First-principles data

Calculations on C$_{5}$H$_{5}$NO$_{3}$SZn (P2$_{1}$/c, monoclinic) with r2SCAN+rVV10 yield an elastic constant (C11) of 32.1 GPa, an elastic constant (C12) of 14.6 GPa, an elastic constant (C13) of 16.1 GPa, an elastic constant (C22) of 12.8 GPa, an elastic constant (C23) of 14.5 GPa and an elastic constant (C33) of 59.7 GPa.
With r²SCAN, we obtain for Cs$_{3}$AmF$_{8}$ (I4/mmm, tetragonal) a hole mass (in the ab plane) of 34 m_e and a hole mass (along c) of 8.0 m_e.
With HSE06, we obtain for BiZnO$_{3}$ (R3, rhombohedral) an electronic permittivity of 5.58, a refractive index of 2.36, a birefringence of 0.146, a reflectance below the gap of 0.164 and an electronic polarisability of 9.14 Å³ per formula unit.
With r²SCAN, we obtain for Sc4GaSnN (Cmcm) a states at the Fermi level per eV per atom of its element (Sc 3d) of 0.15, a states at the Fermi level per eV per atom of its element (Ga 4s) of 0.001, a states at the Fermi level per eV per atom of its element (Ga 4p) of 0.041, a states at the Fermi level per eV per atom of its element (Sn 5s) of 0.001, a states at the Fermi level per eV per atom of its element (Sn 5p) of 0.016 and a states at the Fermi level per eV per atom of its element (N 2p) of 0.004.